DFT results

| Formula | Symmetry | Case | Method | Remark | Result |
|---|---|---|---|---|---|
| As1 Co1 Ta4 | I422, #97 | - | r²SCAN | - | computed electronic band gap E_g with SOC included 0.00 eV |
| C18H11ClN2S | P-1, #2 | - | r2SCAN+rVV10 | - | E_hull 284 meV/atom; cohesive energy (E_coh) 5.35 eV atom⁻¹; D_calc 1.50 g/cc |
| Ag1 Au2 Ba4 | Pnma, #62 | - | r²SCAN | - | density of states at the Fermi energy 0.59 per eV per atom |
| Ba2 F1 O3 Tl1 | P4/nmm, #129 | - | BLYP+D3 | doubtful: the gap is so narrow that the bands may be crossed or inverted | computed E_g 0.13 eV |
| Ba2 Hf1 O6 Pt1 | Fm-3m, #225 | - | GGA-PBEsol | doubtful | m_e* 0.46 m₀ |
| Co1 Ir2 V1 | Pmmn, #59 | - | PBEsol+DMFT | - | maximum PM-phase persistent d-shell moment 0.298 Bohr magnetons; maximum instantaneous local moment of a d shell 1.806 Bohr magnetons; quasiparticle mass enhancement 1.286 |
| In19 La5 Pd2 | P4/mmm, #123 | - | r²SCAN | - | V/N 25.8 Å3/atom |
| Ba2 O5 Y2 | P4/mmm, #123 | - | r²SCAN | - | E_hull 103 meV/atom; cohesive energy (E_coh) 6.25 eV atom⁻¹; D_calc 5.46 g/cc |
| Ga2 La6 N1 | C2/m, #12 | - | r²SCAN | - | lanthanum 5d density of states at the Fermi energy per eV per lanthanum atom 0.64; lanthanum 4f density of states at the Fermi energy per eV per lanthanum atom 0.080; gallium 4s density of states at the Fermi energy per eV per gallium atom 0.006; gallium 4p density of states at the Fermi energy per eV per gallium atom 0.19; nitrogen 2p density of states at the Fermi energy per eV per nitrogen atom 0.13 |
| FeP2O7 | P21 | - | r2SCAN+U | - | electron effective mass along an axis tilted 22 degrees from [10−1] 2.4 m₀; effective mass of electrons along the crystallographic b axis 3.4 m₀; electron effective mass along an axis tilted 3 degrees from [101] 6.5 m₀ |
| Cd4ZnS5 | Imm2 | (100) surface, 4.0 Å film | HSE | - | average distance from each atom to its closest neighbor 2.385 Å; film thickness (nucleus to nucleus) 2.538 Å; smallest interatomic separation 2.256 Å |
| Ag3 Ni2 | I4/mmm, #139 | - | AM05+SOC | - | D(E) averaged from about 0.2 eV below to about 0.2 eV above E_F 0.882 states/eV per atom; highest spin magnetic moment among all atomic sites 0.486 Bohr magnetons; maximum absolute m_orb over all atomic sites 0.051 Bohr magnetons |
| Ca1 Ni2 Sc2 | P4/mbm, #127 | - | r²SCAN | - | Sc NQCC (absolute value) 16.4 MHz; highest Sc NQR frequency 3.52 MHz; EFG V_zz (Ni) -3.69 ×10²¹ V/m²; asymmetry parameter η of the Ni EFG tensor 0.98; Ni NQCC (absolute value) 14.5 MHz; highest Ni NQR frequency 8.31 MHz |
| Y4Ga2O9 | P21/c | at 600 K | r²SCAN | - | 50% quantile of the κ_L-weighted phonon frequency distribution for a 100 nm grain size 46 cm⁻¹; 90% quantile of the κ_L-weighted phonon frequency distribution for a 100 nm grain size 175 cm⁻¹ |
| Co2 Zn1 | Cmcm, #63 | - | r²SCAN | - | computed E_g 0.00 eV |
| Ba3AlO | Pm-3m | - | r2SCAN+rVV10 | - | 5p-projected electron count per Ba site in the occupied bands 5.9; centre of gravity of the occupied Ba 5p states with respect to the Fermi energy -13.92 eV; 3p-projected electron count per Al site in the occupied bands 3.2; centre of gravity of the occupied Al 3p states with respect to the Fermi energy -0.58 eV; 2p-projected electron count per O site in the occupied bands 5.3; centre of gravity of the occupied O 2p states with respect to the Fermi energy -3.64 eV |